First-principles data

lanthanum titanium oxide (La4Ti3O12) in R-3, (0001) surface plane | band alignment in G0W0 (on r2SCAN's bands) | G0W0 ionization potential of the most stable surface: 6.35 eV